RbSn2PCl6 (space group P4/mmm) / DFT-PBEsol / conventional cell volume 302.0 Å³ / number of formula units Z 1 / volume per atom 30.20 Å³
tetragonal ADA (ammonium dihydrogen arsenate) / HSEsol / volume of the unit cell 448.8 Å³ / number of atoms in the cell 48
tetragonal CrTaC2 (space group P4/mmm, No. 123) / MACE-MPA-0 (machine-learned potential) / volume of the conventional unit cell 40.04 Å³ / number of formula units Z 1
trigonal AlBPSb (space group P3m1, No. 156) / DFT (LDA) / unit cell volume 76.34 Å³ / number of formula units Z 1 / volume per atom 19.08 Å³
rhombohedral gadolinium orthogallate (space group R3c, No. 161) / DFT-HSE06 / volume of the conventional unit cell (hexagonal axes) 338.3 Å³ / number of atoms in the cell 30
orthorhombic GeSi5 (space group C222, No. 21) / GFN1-xTB (tight binding) / cell volume V (Z = 4) 536.9 Å³
cubic LiFeCoGe (space group F-43m, No. 216) / DFT-r2SCAN / conventional cell volume 185.6 Å³ / number of formula units Z 4 / volume per atom 11.60 Å³
orthorhombic ordered Zr0.5Ti0.5Si2 (space group Amm2, No. 38) / DFT-PBEsol / unit-cell volume 181.9 Å³ / number of atoms in the cell 12
triclinic Ti6Nb17MoO36 (space group P1, No. 1) / DFT-r2SCAN / cell volume V (60 atoms) 782.4 Å³
orthorhombic Mn2OF3 (space group Cmcm, No. 63) / r2SCAN+U / conventional cell volume 286.3 Å³ / number of formula units Z 4
B1 hafnium nitride / PET-OMAD-S (machine-learned potential) / unit cell volume (8 atoms) 90.94 Å³ / volume per atom 11.37 Å³
monoclinic Ti2CuPdAl2 (space group C2/m, No. 12) / HISS (remark: doubtful) / unit-cell volume 182.3 Å³ / number of atoms in the cell 12 / volume per atom 15.20 Å³
B4AlNP4 (space group R3m) / DFT-PBEsol / cell volume V (hexagonal axes) 345.7 Å³ / number of atoms in the cell 30 / volume per atom 11.52 Å³
monoclinic SrBeCm2O5 (space group C2, No. 5) / DFT-r2SCAN / conventional cell volume (36 atoms) 456.5 Å³
tetragonal InGaN2 (space group P-4m2, No. 115) / DFT (LDA) / unit-cell volume 52.61 Å³ / number of formula units Z 1
orthorhombic Zr2RuSi2 (space group Immm, No. 71) / DFT-r2SCAN / cell volume 167.2 Å³ / number of atoms in the cell 10